r2SCAN+rVV10 with HSE06 band edges predicts that monoclinic ZnWO4 (111) covered by monoclinic ZrO2 (11-1) has a VBO (ZrO2 − ZnWO4) of 0.144 eV and a CBO (ZrO2 − ZnWO4) of 0.998 eV.
r2SCAN+SOC gives Zr2FePdSb2 in I-42d (remark: The undoped crystal's own electrons and holes change the coefficient by 10 μV/K or more up to 10¹⁸ per cm³ at 600 K and up to 10¹⁹ at 900 K, and the second set's often at heavier doping and lower temperature too. Those values, of which some even have their sign reversed, hang on the gap, and on giving electrons and holes the same relaxation time. HSE06 gives these bands a gap of 1.12 eV) an intrinsic carrier concentration at 600 K of 9.3e+16 per cm³ and an intrinsic carrier concentration at 900 K of 2.9e+18 per cm³.
DFT (r2SCAN) gives tetragonal Y2CoNiC in P4/mmm a 4d orbital population per Y atom (occupied states) of 2.1, a mean energy of the filled yttrium 4d states measured from the Fermi level of -2.22 eV, a 3d orbital population per Co atom (occupied states) of 7.7, a mean energy of the filled cobalt 3d states measured from the Fermi level of -2.29 eV, a 3d orbital population per Ni atom (occupied states) of 8.9 and a mean energy of the filled nickel 3d states measured from the Fermi level of -1.33 eV.
r2SCAN with HSE06 band edges gives a magnesium-site vacancy in monoclinic Li4Ca2MgSi2N6 in C2/m (at the defect's most favorable μ limit) an E_form at the VBM (q = +1) of 4.94 eV, an E_form at the VBM (q = -1) of 5.04 eV and an E_form at the VBM (q = -2) of 6.61 eV.
DFT (r2SCAN) predicts that tetragonal TiIrAuZn in P4mm has a g(E_F) of 0.49 per eV per atom.
r2SCAN+U gives monoclinic PuH2CP2O6 in C2/m an energy above the convex hull of 86 meV/atom and a ρ_calc of 4.93 g/cm^3.
r2SCAN+U+rVV10 predicts that monoclinic RbTl2MnCl6 in P21/c has a magnetic moment of 0.40 μ_B/atom.
DFT (r2SCAN) gives monoclinic LaBiO4 in C2/c (calculated at 600 K) a third- to second-order force ratio F_3/F_2 in percent at classical thermal displacements of 23, a four-phonon percentage of the total scattering rate of heat-carrying phonons of 9 and a percentage of lattice thermal conductivity from wave-like tunnelling of 19.
DFT (r2SCAN) gives Mg8NiGa2 in C2/m a B_0 of 51 GPa.
HSE06+D3 gives an ultrathin sheet of monoclinic In4S2Se3Te in Pm (1L) an energy of cleavage of 0.21 J m⁻².
r2SCAN+SOC gives CaH2P2O7 in C2/c a valence-band spin-splitting energy of 0.00 meV, a valence-band linear Rashba/Dresselhaus spin-splitting coefficient of 0.00 eV Å, a SOC-induced conduction-band spin splitting of 0.00 meV and a spin-splitting coefficient α_CB of 0.00 eV Å.
DFT (PBEsol) gives ScAlCO in P63mc (-0.8% uniaxial strain along [1-100]) a ΔE vs. the undeformed cell of 0.772 meV/atom and a uniaxial normal stress (compression negative) of -2.533 GPa.
MACE-MPA-0 (machine-learned potential) gives monoclinic SrCa3Ge2O8 in Pm a lowest zone-center optical phonon frequency (negative if imaginary) of -102.5 cm⁻¹.
DFT (r2SCAN) predicts that BaSnSi3O9 in P-6c2 has a Si–O nearest-neighbor distance of 1.61 Å, a Sn–O nearest-neighbor distance of 2.04 Å and a Ba–O nearest-neighbor distance of 2.77 Å.
HSE06+SOC predicts that mobile holes (h⁺) in orthorhombic BaY2ZnO5 in Pnma has a thermoelectric power at 300 K and a carrier density of 1e+18 cm⁻³ of 578 μV K⁻¹, a thermoelectric power at 300 K and a carrier density of 1e+19 cm⁻³ of 382 μV K⁻¹, a thermoelectric power at 300 K and a carrier density of 1e+20 cm⁻³ of 198 μV K⁻¹ and a thermoelectric power at 300 K and a carrier density of 1e+21 cm⁻³ of 57 μV K⁻¹.
DFT (r2SCAN) predicts that Hf10AuSn7 in P-31m has an imaginary part of the interband dielectric function at 3 eV of 15 and an imaginary part of the interband dielectric function at 5 eV of 13.
r2SCAN+rVV10 with HSE06 band edges gives rhombohedral MgTiO3 (0001) covered by orthorhombic BaSi2O5 (100) a VBO (BaSi2O5 − MgTiO3) of -0.98 eV and a CBO (BaSi2O5 − MgTiO3) of 0.43 eV.
r2SCAN with HSE06 band edges predicts that the hydrogen interstitial in rhombohedral Zn5Se4S in R3m (at the defect's most favorable μ limit) has an energy of defect formation with the Fermi level at the gap centre of 1.98 eV.
DFT (r2SCAN) gives NASICON sodium zirconium phosphate (calculated at 300 K) a c-axis lattice thermal conductivity of a single 100 nm grain of 1.4 W/(m·K).
r2SCAN with HSE06 band edges predicts that a substitutional zirconium impurity at the terbium site in orthorhombic TbErAg2Se4 in Cmm2 (at the defect's most favorable μ limit) (remark: further charges may be stable) has an energy of defect formation with the Fermi level at the gap centre of 0.97 eV.
hybrid DFT (HSE06) gives a phosphorus-site vacancy in anti-bixbyite magnesium phosphide (crystallographic site 8a located at 0, 0, 0) a charge-state transition level (2+/3+) referenced to the VBM of 0.51 eV, a charge-state transition level (2+/3+) under the CBM of 1.74 eV, a charge-state transition level (+/2+) referenced to the VBM of 0.65 eV, a charge-state transition level (+/2+) under the CBM of 1.59 eV, a charge-state transition level (0/+) referenced to the VBM of 2.12 eV and a charge-state transition level (0/+) under the CBM of 0.13 eV.
r2SCAN+U predicts that monoclinic Na2Cu3(SeO3)4·4H2O in P21/c has a H–O nearest-neighbor distance of 0.98 Å, a Se–O nearest-neighbor distance of 1.68 Å, a Cu–O nearest-neighbor distance of 1.95 Å and a Na–O nearest-neighbor distance of 2.33 Å.
r2SCAN+rVV10 predicts that a random alloy of Hg0.25Mn0.75Se in F-43m has a mean nearest-neighbor Hg–Se bond distance of 2.66 Å and a mean nearest-neighbor Mn–Se bond distance of 2.52 Å.
PBEsol, with HSE06's band energies predicts that chalcopyrite zinc germanium phosphide has a percentage of hole resistivity due to acoustic phonon scattering (rounded to the nearest 5%) of 15 %, a momentum relaxation time τ_m for holes of 120 fs, a mobility of holes in the c direction for tetragonal, trigonal or hexagonal symmetry of 580 cm²/Vs, a full-matrix-element hole mobility along the axis where it is largest of 580 cm²/Vs, a magnitude of the thermoelectric power α for hole doping of 10¹⁸ cm⁻³ within that model of 360 μV K⁻¹ and a hole density-of-states effective mass (HSE06 bands) of 0.46 m_e.
DFT (r2SCAN) gives rhombohedral Ba3In(BO3)3 in R-3 (calculated at 600 K) a lattice thermal conductivity along the a axis within a single 100 nm grain of 1.2 W/(m·K), a b-axis κ_ph within one 100 nm crystallite of 1.2 W/(m·K) and a c-axis lattice thermal conductivity of a single 100 nm grain of 1.4 W/(m·K).
DFT (r2SCAN) gives orthorhombic CaLa2Cu in Cmcm an energy width ΔE of the hyperbolic window of 0.00 eV and an average imaginary part of the interband relative permittivity (800–2500 nm) of 39.
r2SCAN+U shifted to the HSE06 gap predicts that BaCo3(CO3)4 in R3 has a direct absorption edge (α = 1 μm⁻¹) of 4.74 eV, a theoretical onset energy in excess of the band gap E_g of 0.12 eV, a direct absorption edge (α = 10 μm⁻¹) of 6.15 eV, a direct optical absorption coefficient α at λ = 589 nm of 0.00 per μm and a photovoltaic efficiency limit of a 0.5 μm film from direct optical transitions of 0.0 %.
r2SCAN+rVV10 with HSE06 band edges predicts that Fm-3m PbS(100) on R-3m NaRhO2(10-14) has a VBO (PbS − NaRhO2) of 0.347 eV and a CBO (PbS − NaRhO2) of -2.46 eV.
DFT (r2SCAN) predicts that tetragonal Ca4BiPO in I4mm has a longitudinal e_max of 0.56 C m⁻², a highest longitudinal piezoelectric charge constant d of 6.7 pC/N, a largest shear piezoelectric modulus d of 6.8 pC/N, an abs(d_h) of 3.7 pC/N, a maximum longitudinal piezoelectric voltage coefficient of 51.3 mV m/N and a maximum thickness-mode electromechanical coupling coefficient k_t² of 2.5 %.
DFT (r2SCAN) gives orthorhombic Sc3Ir2Ga9 in Immm an average volume of scandium atoms by Bader partitioning of 11.8 Å³, an average volume of iridium atoms by Bader partitioning of 21.8 Å³ and an average volume of gallium atoms by Bader partitioning of 16.8 Å³.
DFT (r2SCAN) gives tetragonal Ca3YMg4 in P4/mmm a ΔH_f of -0.09 eV per atom.
r2SCAN+rVV10 predicts that orthorhombic Ba2HfAs3 in Cmcm has a Hf quadrupolar coupling constant C_Q (absolute value) of 788 MHz and a position of the highest-frequency peak in the hafnium NQR spectrum of 165 MHz.